Computed values

K3CuMg2F9 (C2/m, #12) | r²SCAN | distance to the next valence band of its spin: 0.72 eV
LaPd4Se2 (P4_2/mnm, #136) | r²SCAN | mean interband ε2 from 800 to 2500 nm: 17
Cs3RbTl2F9 (P-3m1) | r²SCAN | interband ε2 (0.5 eV): 0.00 | interband ε2 (0.75 eV): 0.00 | interband ε2 (1 eV): 0.15 | interband ε2 (1.25 eV): 1.1 | interband ε2 (1.5 eV): 0.88 | interband ε2 (2 eV): 0.71
Ba2OSe (P4/nmm, #129) | HSE | calculated least direct gap: 3.03 eV | calculated band gap with spin-orbit coupling: 2.97 eV
BaAu2SnS4 (C222_1, #20) | DD-RSH-CAM with spin-orbit coupling | calculated excess of the least direct gap over the band gap by DD-RSH-CAM: 0.38 eV
CaMn4Si5O15 (P-1, #2) | r²SCAN+U | bulk over shear modulus: 2.16 | longitudinal sound speed: 6.96 km/s | transverse sound speed: 3.72 km/s | mean sound speed: 4.16 km/s | Debye temperature: 544 K | minimum lattice thermal conductivity: 1.5 W/(m K)
CaIrIn2 (Cmcm, #63), (010)-oriented surface, 10.4 Å thick | HSE (remark: doubtful) | density of states within about 0.2 eV of the Fermi level: 0.328 states/eV per atom
a-Si0.66Ba0.34O1.66 | r²SCAN+rVV10 (remark: a learned potential made the glass) | density: 3.67 g/cm³
AgMg2InS4 (I-42m, #121), point defect V_S | HSE (remark: further charges may be stable) | transition level above valence band (+2/0): 1.20 eV | transition level below conduction band (+2/0): 1.62 eV
RuTeSe (P213) | HSE | calculated band gap: 1.2 eV
GdYbAgS3 (C2/m, #12) | r²SCAN | formation energy: -1.8 eV/atom
TaNbCN (P-3m1) | GAM | calculated band gap: 0.0 eV
Ni4PtIn (F-43m, #216) | r²SCAN | field gradient Vzz (Ni): 0.42 ×10²¹ V/m² | field gradient's asymmetry (Ni): 0.00 | quadrupole coupling size (Ni): 1.63 MHz | highest NQR line (Ni): 0.815 MHz | field gradient Vzz (Pt): 0.00 ×10²¹ V/m² | field gradient Vzz (In): 0.00 ×10²¹ V/m²
La2Pt4AgSn3 (P-4m2) | r²SCAN | resistivity times mean free path along worst axis: 35.0 ×10⁻¹⁶ Ω m²
MgZnS2 (Cm, #8), free holes | r²SCAN+SOC | Seebeck coefficient at 300 K (doping 1e+18 per cm³): 629 μV/K | Seebeck coefficient at 300 K (doping 1e+19 per cm³): 432 μV/K | Seebeck coefficient at 300 K (doping 1e+20 per cm³): 246 μV/K | Seebeck coefficient at 300 K (doping 1e+21 per cm³): 96 μV/K
HgIn4SnS8 (R3m, #160) | r²SCAN | band centre from the Fermi level (filled shells, Sn 5s): -5.42 eV | electrons per atom (filled shells, Sn 5p): 1.7 | electrons per atom (filled shells, S 3p): 4.7 | band centre from the Fermi level (filled shells, S 3p): -3.81 eV
B3As2Sb (P3m1, #156), (10-10) plane strained biaxially by -2.25% | PET-OMat-S (machine-learned potential) | volume: 15 Å³/atom
CaGeF6 (R-3, #148) | r²SCAN | net magnetic moment: 0.0 μB/atom
Ba4MgSi2N6 (Fddd, #70) | r²SCAN | highest mode slope: 7.0 cm-1/GPa | highest mode Gruneisen parameter: 0.65 | least Gruneisen parameter of modes from 50 cm-1: -0.5 | bulk modulus: 80 GPa
Co3Pt (Pm-3m) | r²SCAN | volume: 12 Å³/atom
Ag4In3Sn (Pmm2, #25) | r²SCAN | bulk modulus: 66 GPa
Sc3Ru5Si2 (P4/mbm) | r²SCAN | plasma frequency: 3.47 eV | rms Fermi velocity: 3.19 ×10⁵ m/s | resistivity times mean free path: 14.4 ×10⁻¹⁶ Ω m² | lowest plasma frequency: 2.79 eV | highest plasma frequency: 4.54 eV | resistivity times mean free path along best axis: 9.05 ×10⁻¹⁶ Ω m²
Co3InSn2 (P6/mmm, #191) | GGA-PBEsol | formation energy: -0.1 eV/atom
MnRhSi (Pnma, #62) | r²SCAN+SOC | orbital moments (spins along a, Rh): 0.010 μB
Hf3MnCo2 (P4/mmm, #123) | r²SCAN | nearest neighbours (Hf–Mn): 2.71 Å | nearest neighbours (Hf–Co): 2.73 Å
RbYO2 (R-3m, #166), point defect O_i | r²SCAN with HSE06 band edges (remark: further charges may be stable) | emission width at 300 K (hole capture at charge -2): 0.67 eV
Fr3P2Cl9 (P-3m1, #164) | r²SCAN+rVV10 | hole mass (in the ab plane): 1.3 m_e | hole mass (along c): 0.70 m_e
SnSe3 (P21/m), at 300 K | r²SCAN+rVV10 | median free path (heat carriers): 8.6 nm | median speed (heat carriers): 1.4 km/s | median lifetime (heat carriers): 5.7 ps
okayamalite (Ca2SiB2O7), temp. 600 K | r²SCAN | lattice thermal conductivity (a): 5.6 W/(m K) | lattice thermal conductivity (b): 5.6 W/(m K) | lattice thermal conductivity (c): 4.1 W/(m K)
BaCaAg2P2 (P-3m1, #164) | HSE06+SOC | undoped carriers of each sign (300 K): 3e+14 per cm³ | undoped carriers of each sign (600 K): 2.1e+17 per cm³ | undoped carriers of each sign (900 K): 2.6e+18 per cm³
TiCu3Zn4 (P4/mmm, #123) | r²SCAN | volume: 13 Å³/atom
C7H12Cl3NO4 (P-1, #2) | r²SCAN+rVV10 | volume: 10 Å³/atom